Simulation summary

Q: What does r2SCAN+rVV10 give for CsBaBiSnTe5 (Cmc21)?
A: The conventional cell volume (Z = 4) is 1430 Å³.

Q: What does MACE-MPA-0 (machine-learned potential) give for PbCd2S3 (P3m1)?
A: The conventional cell volume is 174.7 Å³, the number of formula units Z is 1 and the volume per atom is 29.12 Å³.